Calculated properties

compound	space group	case	method	remark	result
Ti3GeO8	C222, No. 21	-	full matrix elements in PBEsol, on HSE06's bands	-	μp (full-matrix-element calculation) 6 cm2/V·s
Mg5PtIn	P4/mmm, No. 123	-	r²SCAN	-	zz component of the In electric-field-gradient tensor in its principal axis system -3.14 ×10²¹ V/m²; asymmetry parameter of the electric field gradient at In 0.00; absolute value of eQV_zz/h at the indium nucleus 58.6 MHz; highest-frequency In NQR line 9.77 MHz
Ru5Si3(010) [Pbam]/arsenic(0001) [R-3m]	-	-	r²SCAN+rVV10	-	work per unit area to separate the interface into two free surfaces 2.01 J/m²; d_min (film–substrate) 2.35 angstrom; contact potential 0.28 eV
Sr6Fe(CN2)2N3	P2_12_12, No. 18	-	r²SCAN	-	elastic stiffness constant C11 122 GPa; elastic stiffness constant C12 45.2 GPa; elastic stiffness constant C13 36.7 GPa; elastic stiffness constant C22 99.3 GPa; elastic stiffness constant C23 36.2 GPa; elastic stiffness constant C33 99.1 GPa
gadolinium tungstate	Ia-3d, No. 230	-	HSE06, on the structure from r²SCAN	-	electronic contribution to the dielectric constant 2.72
Fm-3m NbN(100) on F-43m GaSb(100)	-	-	r²SCAN+rVV10	this method failed a lab check: work of separation	work per unit area to separate the interface into two free surfaces 1.16 J/m²
ScICl	P1, No. 1	(001) biaxial strain, ε = -0.75%	SG4	doubtful: the average over energy may be far from the value at the Fermi level itself, and can even change the other way	density of electronic states g(E) within roughly 0.4 eV on either side of the Fermi level 0.669 states/eV per atom
Pd4Cu3Sb2	C2/m	-	r²SCAN	-	heat of formation -0.2 eV/atom
K3Li2F7	P2/m, No. 10	-	HSE	-	magnitude of the largest F magnetic moment within atomic spheres 0.48 Bohr magnetons
AuAg4	Immm, No. 71	-	EAM (force field)	-	bulk modulus K 109 GPa
BaCu3Si2	Cmcm, No. 63	-	r²SCAN	-	average volume per atom 17 Å3/atom
Ba3ZrSn2O9	P-3m1, No. 164	-	r²SCAN	-	zz component of the Zr electric-field-gradient tensor in its principal axis system -0.021 ×10²¹ V/m²; asymmetry parameter of the electric field gradient at Zr 0.00; absolute value of eQV_zz/h at the zirconium nucleus 0.087 MHz; highest-frequency Zr NQR line 0.026 MHz; zz component of the Sn electric-field-gradient tensor in its principal axis system 0.23 ×10²¹ V/m²; asymmetry parameter of the electric field gradient at Sn 0.00
PtGa	Pm-3m, No. 221	-	HSE	-	density of electronic states g(E) within roughly 0.4 eV on either side of the Fermi level 0.313 states/eV per atom; highest Γ-point phonon frequency of the simulation cell 176.8 cm-1
strontium stannate	Imma, No. 74	Sm substituting for Sr, growth conditions giving the lowest defect formation energy	r²SCAN with HSE06 band edges	further charges may be stable; The perfect crystal gains by a distortion that a defect or a carrier set off in another calculation, so it is probably unstable at 0 K, and these numbers are for the undistorted form	charge-state +1 formation energy (EF at the VB maximum) -2.69 eV; charge-state 0 formation energy (EF at the VB maximum) 0.77 eV
UFe6Ge6	P6/mmm, No. 191	Si substituting for Ge (site 3 of 3), 5.56% Si substitution	GGA-PBEsol	-	density of electronic states g(E) within roughly 0.4 eV on either side of the Fermi level 1.273 states/eV per atom; spin polarization near EF -10.15 %; net μ_spin per cell 27.57 Bohr magnetons; largest local spin magnetic moment μ_spin 1.410 Bohr magnetons
Ti2WB5	Cmcm, No. 63	H interstitial	r²SCAN	-	binding energy for single-H insertion -1.53 eV; relaxation volume of one H interstitial 1.8 Å3; difference in total cell magnetic moment (with minus without one interstitial H atom) 0.00 Bohr magnetons
BaSr5Te6	C2/m, No. 12	-	r²SCAN+rVV10	-	valence-band separation Ev1 − Ev2 0.00 eV
GaSnTaO6	P2/c, No. 13	-	r²SCAN+rVV10	-	average volume per atom 11 Å3/atom
Mg3CdZn12S16	I-43m	-	r²SCAN	-	heat of formation -1.1 eV/atom
Sr2Ag3Zn4Sn	P-4m2, No. 115	-	r²SCAN	-	lightness (L*) 88; CIELAB red-green coordinate a* -5; CIE 1976 b* coordinate 7; C* (CIELAB color) 8
CaLaCo2Ge4	Amm2, No. 38	-	r²SCAN	-	density of states at the Fermi energy 0.55 per eV per atom
strontium dialuminate	C2/c, No. 15	Rb substituting for Sr, 1 of 4 replaced	HSE	-	a 13.13 angstrom; b-axis lattice constant 9.189 angstrom; unit-cell edge length c 5.535 angstrom; average distance from the impurity site to the 7 nearest atoms 2.831 angstrom; per-atom volume change ΔV/V0 2.346 %
ZrAg3	P6_3/mmc, No. 194	-	EAM (force field)	-	minimum optical phonon frequency ω_min at the Γ point (imaginary modes negative) 48.56 cm-1
MnSn2Te4	R-3m, No. 166	-	r²SCAN+rVV10	-	energy cost of exfoliation per unit area (ΔE_exf) 20.99 meV/Å²